Simulation summary

Within r2SCAN meta-GGA, ZrHfCa2O6 in P2_1/c is found to have an isochoric molar heat capacity at 50 K of 28 J/(mol K), an isochoric molar heat capacity at 100 K of 86 J/(mol K), an isochoric molar heat capacity at 200 K of 163 J/(mol K), an isochoric molar heat capacity at 298 K of 200 J/(mol K), an isochoric molar heat capacity at 600 K of 234 J/(mol K) and an isochoric molar heat capacity at 1000 K of 244 J/(mol K).
Within r2SCAN meta-GGA, SrGa2P2 in R-3m is found to have an isochoric molar heat capacity at 50 K of 30.5 J/(mol K), an isochoric molar heat capacity at 100 K of 69.5 J/(mol K), an isochoric molar heat capacity at 200 K of 104.0 J/(mol K), an isochoric molar heat capacity at 298 K of 114.5 J/(mol K), an isochoric molar heat capacity at 600 K of 122.0 J/(mol K) and an isochoric molar heat capacity at 1000 K of 123.5 J/(mol K).